First-principles data

Rb3Y2ScO6 (C2/m) by r²SCAN → closest Sc–O contact distance 2.19 Å, closest Y–O contact distance 2.30 Å, closest Rb–O contact distance 2.85 Å